Calculated properties

We ran r2SCAN on monoclinic GeNi5 (#12) and found that its mean net atomic charge of Ni from Bader analysis is -0.04 e and its mean net atomic charge of Ge from Bader analysis is 0.19 e.
When tetragonal GeO4Pb2 (#139) is calculated with r2SCAN, the median of the energy distribution of optical transitions is 6.426 eV.
We ran r2SCAN+D4 on the (0001) surface of PtTe (R-3m) and found that its surface energy σ is 0.29 J m-2.
We ran r2SCAN on cubic AlCuIrTi (#216) and found that its atomic volume is 13.9 A^3/atom.
When monoclinic Pd7V3 (#12) is calculated with r2SCAN, the volume dependence of the magnetic moment, ∂ln m/∂ln V is 1.33 and the bulk modulus B is 175 GPa.
When monoclinic ordered Cs1.5Rb0.5AuBi (#6) is calculated with r2SCAN+rVV10, the splitting of the top two valence bands is 0.59 eV.
When VWSi2C4 (P3m1) is calculated with PET-OMAD-S (machine-learned potential), the VRH shear modulus G is 75.95 GPa, the Hill-averaged Young's modulus is 204.2 GPa, the C11 is 345.8 GPa, the C12 is 133.7 GPa, the C13 is 151.6 GPa and the C33 is 418.4 GPa.
When a neutral Ta vacancy (Vac_{Ta}) in tetragonal O4TaV (#119) (30-atom supercell) is calculated with HSE06, the density of states N(E) averaged over approximately EF ± 0.4 eV is 0.001 states/eV per atom, the total spin moment per cell is 5 μB and the largest local spin magnetic moment μ_spin is 1.644 μB.